[HSE06] CdHg2ZnS4 (No. 8): cell volume V = 387.4 Å³, number of atoms in the cell = 16
[HSE06] La3Pt2AuIn3 (No. 189): volume of the conventional unit cell = 219.3 Å³, number of formula units Z = 1
[r²SCAN] Ag2CdGeTe4 (No. 82): volume of the conventional unit cell (Z = 2) = 516.2 Å³, volume per atom = 32.26 Å³
[HSE06+D3] tetragonal CeC2 (I4/mmm): unit-cell volume = 93.60 Å³, number of formula units Z = 2
[r²SCAN] NiCr3(SO4)6 (No. 146): conventional cell volume (hexagonal axes, Z = 3) = 1260 Å³
[r²SCAN+U+rVV10] MnF (P-4m2): unit-cell volume (Z = 2) = 64.08 Å³, volume per atom = 16.02 Å³
[r²SCAN] Gd3In (No. 221): unit cell volume = 116.7 Å³, number of atoms in the cell = 4, volume per atom = 29.18 Å³
[PBEsol+D3] Na2SrSnCl6 (No. 146) (remark: doubtful: it relaxed to a cell whose proportions differ from the given one's by over 8%): volume of the conventional unit cell (hexagonal axes) = 797.3 Å³, number of atoms in the cell = 30, volume per atom = 26.58 Å³
[r²SCAN] LuSc2N (No. 166): cell volume (hexagonal axes) = 228.3 Å³, number of formula units Z = 3
[r²SCAN+U] V4O7F5 (No. 1): unit-cell volume = 195.0 Å³, number of atoms in the cell = 16, volume per atom = 12.19 Å³
[r²SCAN+rVV10] VCl3 (No. 148): cell volume (hexagonal axes, Z = 6) = 536.2 Å³
[BEEF-vdW] TiRu2Ni (No. 123): conventional cell volume (Z = 1) = 54.12 Å³
[PBEsol] CaBi2 (Cmcm): unit cell volume (Z = 4) = 357.8 Å³
[HSE06] SrPt3Al2 (No. 191): unit cell volume = 109.2 Å³, number of formula units Z = 1
[SevenNet-l3i5 (machine-learned potential)] BaCdF2Cl2 (No. 166): unit cell volume (hexagonal axes) = 468.9 Å³, number of formula units Z = 3, volume per atom = 26.05 Å³
[PET-MAD-S 1.6 (machine-learned potential)] BaPbTe2 (No. 160): unit cell volume (hexagonal axes, Z = 3) = 469.0 Å³
[PET-MAD-S 1.6 (machine-learned potential)] Ta4In (No. 12): unit cell volume = 186.4 Å³, number of atoms in the cell = 10
[MACE-MPA-0 (machine-learned potential)] YAH (YAlO3): cell volume (10 atoms) = 120.7 Å³
[BEEF-vdW] As3PTe6 (No. 6): cell volume V = 305.3 Å³, number of formula units Z = 1, volume per atom = 30.53 Å³
[PET-OMAD-S (machine-learned potential)] CuGa2AsSe2 (No. 36): cell volume = 533.6 Å³, number of atoms in the cell = 24, volume per atom = 22.23 Å³
[PET-MAD-S 1.6 (machine-learned potential)] ZrRh6Au2 (Immm): unit cell volume (Z = 2) = 273.6 Å³, volume per atom = 15.20 Å³
[r²SCAN+U+rVV10] MnMoTeBr3 (No. 6): unit cell volume (Z = 1) = 170.8 Å³
[MACE-MPA-0+D3(BJ) (machine-learned potential)] KHSO3 (P-1): cell volume V (Z = 2) = 169.6 Å³, volume per atom = 14.13 Å³
[r²SCAN+rVV10] RhAu4 (No. 71): volume of the conventional unit cell (Z = 2) = 164.6 Å³